Computed values

With r2SCAN, we obtain for orthorhombic Y2Pd4Al5 in Fmmm a modulus of rigidity (G) of 60.5 GPa, a tensile modulus of 154 GPa, a Poisson's ratio ν of 0.27, a ρ of 6.11 g/cc, an incompressibility K of 114 GPa and a universal anisotropy of 0.11.